First-principles data

We ran r²SCAN+rVV10 on Cd₂Br₃F (C2/m) and found that its isochoric specific heat at 298 K is 0.297 J/(g K).
We ran r2SCAN meta-GGA on SrCaLaSbO₆ (Pc) and found that its isochoric specific heat at 298 K is 0.414 J/(g K).